First-principles data

Compound, Space group, Case, Theory, Result, lab value
BiCd2O2(AsO4), Cmc21, "gap: own, wavelength: 589, thickness: 500", r²SCAN with independent particles and r²SCAN's gap, polarization anisotropy of the absorption onset 0.66 eV; α at λ = 589 nm 0.00 per μm; theoretical maximum solar cell efficiency for a film 500 nm thick 3.9 %; independent-particle electronic dielectric constant 4.38; Abbe no. 16.8, -
ZnGa4Se5, P3m1, -, r²SCAN with independent particles and HSE06's gap, polarization anisotropy of the absorption onset 0.95 eV; independent-particle electronic dielectric constant 7.95; theoretical maximum solar cell efficiency for a film 500 nm thick 26.3 %; α at λ = 589 nm 2.56 per μm, -
Cd2Al2O5, Cc, "gap: HSE06, wavelength: 589, thickness: 500", r²SCAN with independent particles and HSE06's gap, polarization anisotropy of the absorption onset 0.87 eV; α at λ = 589 nm 0.00 per μm; theoretical maximum solar cell efficiency for a film 500 nm thick 1.5 %; independent-particle electronic dielectric constant 3.59; Abbe no. 30.3, -
In2O3 (indium(III) oxide), No. 62, -, r²SCAN+rVV10 with independent particles and HSE06's gap, polarization anisotropy of the absorption onset 0.17 eV; independent-particle electronic dielectric constant 4.87; theoretical maximum solar cell efficiency for a film 500 nm thick 18.3 %; α at λ = 589 nm 1.77 per μm, In2O3 (Ia-3): electronic permittivity 4.08 (single crystal)
Ta2Cr2O11, No. 166, "gap: G0W0, wavelength: 193, thickness: 500", r²SCAN with independent particles and G0W0's gap, polarization anisotropy of the absorption onset 0.00 eV; α at λ = 193 nm 96.55 per μm; theoretical maximum solar cell efficiency for a film 500 nm thick 0.4 %; independent-particle electronic dielectric constant 4.51; Abbe no. 17.2, -